In2GaAlSb4 (Cm) by r²SCAN -> cell volume V (16 atoms) 513.0 Å³
Mg6OsS6O2 (I4/mmm) by TM -> cell volume V 495.1 Å³, number of formula units Z 2
Au2ClBr (P3m1) by LDA -> cell volume V 92.39 Å³, number of formula units Z 1
VCu (Cmmm) by LDA -> cell volume V 94.74 Å³, number of atoms in the cell 8, volume per atom 11.84 Å³
ZnMnO3 (I4/mcm) by PET-OMat-S (machine-learned potential) -> cell volume V (20 atoms) 200.2 Å³
BaCu2Ni2F12 (Pn-3) by r2SCAN+U -> cell volume V 468.2 Å³, number of atoms in the cell 34, volume per atom 13.77 Å³
Ba2ScBiO6 (R-3) by SOGGA -> cell volume V (hexagonal axes) 433.8 Å³, number of formula units Z 3
B2 cobalt aluminide by PBE -> cell volume V (Z = 1) 23.20 Å³
V5Ag (Cmmm) by PBEsol -> cell volume V (Z = 2) 162.7 Å³, volume per atom 13.56 Å³
NbIrSi (F-43m) by r²SCAN -> cell volume V (Z = 4) 207.5 Å³
AgIn2 (P6_3/mmc) by MACE-MPA-0 (machine-learned potential) -> cell volume V 140.5 Å³, number of formula units Z 2
AuAgCu2 (Pmmm) by PBEsol -> cell volume V (4 atoms) 56.53 Å³, volume per atom 14.13 Å³